r2SCAN with spin–orbit coupling predicts that electrons in C18H12N6O4Zn [C2] (remark: The electrons are so heavy that they may hop rather than move in bands, which the calculation assumes) has a maximum S²σ/τ at 300 K of 4.0 ×10¹⁰ W/(m K² s), a maximum S²σ/τ at 600 K of 3.5 ×10¹⁰ W/(m K² s) and a maximum S²σ/τ at 900 K of 3.1 ×10¹⁰ W/(m K² s).
r2SCAN with HSE06 band edges predicts that Sm on Sr's site in SrSeO4 [P21/c] (in equilibrium with the phases into which the crystal would decompose) has a defect formation energy at the valence band maximum (q = +1) of -2.53 eV, a defect formation energy at the valence band maximum (q = 0) of 1.98 eV and a defect formation energy at the valence band maximum (q = -1) of 6.24 eV.
DFT (r2SCAN) gives MgGaN [P4/nmm] a mean on-site interatomic force constant (IFC) for Mg of 126 N/m, a mean on-site interatomic force constant (IFC) for Ga of 162 N/m and a mean on-site interatomic force constant (IFC) for N of 207 N/m.
r2SCAN+rVV10 gives Sr2Mg2Bi3 [C2/m] a ∂E_g/∂p of 31.6 meV/GPa, a calculated volume deformation potential of the band gap a_V of -1.12 eV, a calculated a_V (lowest direct gap) of -0.82 eV and a bulk modulus of 35.5 GPa.
DFT (r2SCAN) predicts that BiScS3 [R3c] has a largest linear electro-optic coefficient of 7.93 pm/V, a max. electro-optic FOM (n³r) of 226 pm/V and a largest n³r divided by the dielectric constant along the field of 6.01 pm/V.
DFT (r2SCAN) gives GeMoO4(110) [I4_1md] (terminated by half a layer of O, with half a layer of O and GeMo beneath) a γ_surf of 1.42 J/m^2.
DFT-PBEsol gives CoSn2 [Fm-3m] (+0.5% (001) biaxial strain) a frequency of the lowest Γ-point optical mode (negative values denote imaginary frequencies) of 141.6 cm⁻¹.
r2SCAN+rVV10 predicts that La9CSb5O4 [P4/n] has an average Bader volume of La of 23.0 Å3, an average Bader volume of C of 18.5 Å3, an average Bader volume of Sb of 47.5 Å3 and an average Bader volume of O of 14.7 Å3.
r2SCAN with hybrid band edges gives amorphous Hf0.9Sc0.1O1.67N0.19 on a GaN substrate (remark: a learned potential made the glass; this method failed a lab check: barrier for electrons) a conduction band offset (Hf0.9Sc0.1O1.67N0.19 relative to GaN) of 1.553 eV.
TASK predicts that MgTiIr2 [Fm-3m] (remark: doubtful: the gap is so narrow that the bands may be crossed or inverted) has a calculated smallest direct gap of 0.131 eV.
DFT (r2SCAN) predicts that YRu2Al2B [P4/mmm] has a 4d-projected electron count per Y site in the occupied bands of 2.0, an Y 4d-band center vs. E_F (occupied states) of -2.52 eV, a 4d-projected electron count per Ru site in the occupied bands of 7.4, a Ru 4d-band center vs. E_F (occupied states) of -2.85 eV, a 3p-projected electron count per Al site in the occupied bands of 2.1 and an Al 3p-band center vs. E_F (occupied states) of -3.08 eV.
r2SCAN+SOC gives CoNi2In3 [P4/mmm] a net magnetic moment μ of 0.24 Bohr magnetons per atom.
DFT (r2SCAN) predicts that BaY2PdO5 [P4/mbm] has an electron effective mass in the ab plane of 7.3 m_e and an effective electron mass in the c direction of 2.0 m_e.
r2SCAN+rVV10 gives C16H10CuN12 [P-1] an effective electron mass at 14° to the a direction of 37 m_e.
DFT (r2SCAN) predicts that Pb3Zn3S2Se4 [Cm] has a reciprocal of the direction-averaged inverse hole effective mass of 0.587 m_e.
DFT (r2SCAN) gives Y2AuAl [P4/mmm] a 4d-projected electron count per Y site in the occupied bands of 2.1, an Y 4d-band center vs. E_F (occupied states) of -2.33 eV, a 5d-projected electron count per Au site in the occupied bands of 9.6, an Au 5d-band center vs. E_F (occupied states) of -5.08 eV, a 3p-projected electron count per Al site in the occupied bands of 2.3 and an Al 3p-band center vs. E_F (occupied states) of -1.97 eV.
M11-L predicts that Zr2SSeTe2 [P3m1] has a mean density of states in a window of roughly ±0.4 eV centred on E_F of 0.266 states/eV per atom.
r2SCAN+rVV10 predicts that Ag2AlGeTe4 [Pmn2_1] has a V_zz(Ag) of -2.93 ×10²¹ V/m², an electric field gradient asymmetry η at the silver nucleus of 0.60, a V_zz(Al) of -0.57 ×10²¹ V/m², an electric field gradient asymmetry η at the aluminum nucleus of 0.16, an unsigned quadrupole coupling constant (QCC) of Al of 2.04 MHz and a highest NQR transition frequency for Al of 0.608 MHz.
HISS predicts that a (100) film of BaTiNiAs2 (t ≈ 12 Å, outermost Ti atoms replaced with Hf) has a maximum local spin moment of 0.881 Bohr magnetons.
r2SCAN with HSE06 band edges gives a magnesium vacancy in kieserite (MgSO4·H2O) (in the growth regime where the defect forms most readily) a ΔH_f (E_F = E_VBM + E_g/2) of -0.14 eV.
r2SCAN+U gives CdPu4O12 [C2/m] an E_hull of 167 meV per atom and a crystal density of 7.66 g/cc.
r2SCAN with spin–orbit coupling gives Cu2ZnSnS4 [I-42m] (remark: The undoped crystal's own electrons and holes change the coefficient by 10 μV/K or more up to 10¹⁹ per cm³ at 600 K and up to 10²⁰ at 900 K, and the second set's often at heavier doping and lower temperature too. Those values, of which some even have their sign reversed, hang on the gap, and on giving electrons and holes the same relaxation time. r2SCAN usually makes a gap too narrow. HSE06 gives these bands a gap of 1.16 eV) a conductivity-to-relaxation-time ratio (undoped, a direction, 300 K) of 0.0030 ×10¹⁸ per Ω m s, a conductivity-to-relaxation-time ratio (undoped, a direction, 600 K) of 0.19 ×10¹⁸ per Ω m s, a conductivity-to-relaxation-time ratio (undoped, a direction, 900 K) of 0.95 ×10¹⁸ per Ω m s, an undoped conductivity σ along lattice vector c divided by scattering time τ at 300 K of 0.0026 ×10¹⁸ per Ω m s, an undoped conductivity σ along lattice vector c divided by scattering time τ at 600 K of 0.17 ×10¹⁸ per Ω m s and an undoped conductivity σ along lattice vector c divided by scattering time τ at 900 K of 0.84 ×10¹⁸ per Ω m s.
PBEsol+U predicts that Ho5Re2O12 [C2/m] (remark: without LO-TO splitting) has a highest-frequency Γ mode without LO–TO splitting of 836 cm⁻¹.
r2SCAN+U predicts that Sr3Fe2SnO9 [P-3m1] has a (ρλ)_max (worst transport axis) of 97.8 ×10⁻¹⁶ Ω m² and a degree of spin polarization of the current of 99 %.